Within Meep, on r²SCAN with the gap of VASP's r²SCAN, ordered Ca3Al2Sb3.75As0.25 (space group Pm, monoclinic) (gap: own, wavelength: 365, period: 100, width: 30, height: 150) is found to have a wire-grid extinction ratio at 365 nm of 48.4 dB and a wire-grid transmittance at 365 nm of 60 %.
Within HSE06 + spin-orbit coupling, electron carriers in ordered ZnSe0.75S0.25 (space group P-43m, cubic) is found to have a Seebeck coefficient at 600 K (doping 1e+18 per cm³) of -344 μV/K, a Seebeck coefficient at 600 K (doping 1e+19 per cm³) of -162 μV/K and a Seebeck coefficient at 600 K (doping 1e+20 per cm³) of -49 μV/K.
RuScYO6 (space group P-31c, trigonal) was studied in DFT-r2SCAN, where its quadrupole coupling size (O) equals 2.92 MHz and its highest NQR line (O) equals 0.844 MHz.
Within r²SCAN+rVV10, a film of trigonal Si3N4(10-10) on SrMg2As2(0001) is found to have a work of separation of 1.78 J/m², a shortest distance across of 2.00 Å and an interface dipole of 0.65 eV.